Calculated properties

Calculations on the (111) facet of TaWB2 (Amm2) with DFT-r2SCAN (remark: on the TaB side of (111), next to B, Ta and W) yield a barrier to splitting adsorbed N2 in r2SCAN of 0.84 eV and an energy of N2's fragments side by side in r2SCAN of -0.38 eV.
With DFT-r2SCAN, we obtain for the (100) facet of Sc6In2O (Fm-3m) (remark: on the Sc4O side of (100), next to Sc) a barrier to splitting adsorbed N2 in r2SCAN of 0.76 eV and an energy of N2's fragments side by side in r2SCAN of -8.19 eV.
Calculations on the (001) facet of LiMn31Si8B12 (Pm) with DFT-r2SCAN (remark: on the LiMn3 side of (001), next to Mn) yield a barrier to splitting adsorbed N2 in r2SCAN of 0.60 eV.